Computed values

With DFT (r2SCAN), we obtain for HfZrC in P3m1 a wavelength (dip in reflectance) of 520 nm and a reflectance (dip in reflectance) of 30 %.